Computed values

When MnWN2 (#194) is calculated with PBEsol+SOC (remark: other calculations of this phase find no net moment), the total spin moment per formula unit is 2.49 μB.

We ran GGA-PBEsol on VNi8 (#139) and found that its total spin moment per formula unit is 1.32 μB.

We ran r2SCAN+rVV10 on Cs2Bi2ZnS5 (#62) and found that its total spin moment per formula unit is 0.00 μB.

We ran optB86b-vdW on orthorhombic BiSbSe3 (Pnma) and found that its total spin moment per formula unit is 0.00 μB.

We ran r2SCAN+U+rVV10 on Rb2VBr6 (Immm) and found that its total spin moment per formula unit is 1.00 μB.

When LaMnSi (P4/nmm) is calculated with PBEsol+SOC, the total spin moment per formula unit is 1.78 μB.

We ran r2SCAN+U on Na2NiF4 (Pbam) (remark: the magnetic order is undecided) and found that its total spin moment per formula unit is 0.00 μB.

We ran r2SCAN+U on PbV12O30 (#1) and found that its total spin moment per formula unit is 0.00 μB.

When Cu2Cd Laves phase (#194) is calculated with r²SCAN, the total spin moment per formula unit is 0.00 μB.

We ran r2SCAN+U on Fe13Ti7O30 (P1) and found that its total spin moment per formula unit is 4.0 μB.

We ran GGA-PBEsol on M-type gadolinium tantalate (#15) (remark: other calculations of this phase find no net moment) and found that its total spin moment per formula unit is 7.00 μB.

We ran GGA-PBEsol on MnTe (P63/m) (remark: the magnetic order is undecided) and found that its total spin moment per formula unit is 0.00 μB.